{"formula": "Ti2PtNiGe2", "sg": "P-4m2, no. 115", "xc": "optB88-vdW", "unit cell volume (6 atoms) [Å³]": 98.99}
{"formula": "Ca2AuP", "sg": "Fm-3m", "xc": "GGA-PBEsol", "unit cell volume [Å³]": 348.8, "number of atoms in the cell": 16}
{"formula": "AgBiS2 (silver bismuth sulphide)", "sg": "R-3m, no. 166", "xc": "CHGNet 0.3.0+D3(BJ) (machine-learned potential)", "unit cell volume (hexagonal axes, 12 atoms) [Å³]": 255.9, "volume per atom [Å³]": 21.33}
{"formula": "ScNi3Cu2", "sg": "R3m, no. 160", "xc": "r²SCAN", "unit cell volume (hexagonal axes, Z = 3) [Å³]": 223.9}
{"formula": "thortveitite-type dicalcium diarsenate", "xc": "HSE", "unit cell volume (Z = 2) [Å³]": 318.8, "volume per atom [Å³]": 14.49}
{"formula": "Sb2SSeTe", "sg": "P21/m, no. 11", "xc": "rev-vdW-DF2", "unit cell volume (10 atoms) [Å³]": 285.9, "volume per atom [Å³]": 28.59}
{"formula": "TiNbGaC", "sg": "P-6m2, no. 187", "xc": "HSE", "unit cell volume (Z = 2) [Å³]": 110.5}
{"formula": "LaCoIr", "sg": "Imma, no. 74", "xc": "HSE", "unit cell volume [Å³]": 206.3, "number of atoms in the cell": 12}
{"formula": "HfTeSe4", "sg": "Cmc21, no. 36", "xc": "r2SCAN+D4", "unit cell volume [Å³]": 674.9, "number of atoms in the cell": 24}
{"formula": "CdF2", "sg": "P42/mnm", "xc": "GGA-PBE", "unit cell volume (6 atoms) [Å³]": 96.17}
{"formula": "KIn6As5Te2", "sg": "P-4m2, no. 115", "xc": "r²SCAN", "unit cell volume [Å³]": 431.2, "number of atoms in the cell": 14}
{"formula": "MgCd2O3", "sg": "Imm2, no. 44", "xc": "r2SCAN+rVV10", "unit cell volume (Z = 2) [Å³]": 173.8, "volume per atom [Å³]": 14.48}
{"formula": "Ti5CN4", "sg": "I4/m", "xc": "GFN1-xTB (tight binding)", "unit cell volume [Å³]": 186.8, "number of atoms in the cell": 20}
{"formula": "Y4AsPS3", "sg": "P-6m2, no. 187", "xc": "GGA-PBEsol", "unit cell volume (9 atoms) [Å³]": 216.6}
{"formula": "AgAl", "sg": "Pm, no. 6", "xc": "HSE", "unit cell volume [Å³]": 133.7, "number of atoms in the cell": 8, "volume per atom [Å³]": 16.71}
{"formula": "Ba2Cu", "sg": "R3m", "xc": "vdW-DF-cx", "unit cell volume (hexagonal axes) [Å³]": 379.9, "number of formula units Z": 3}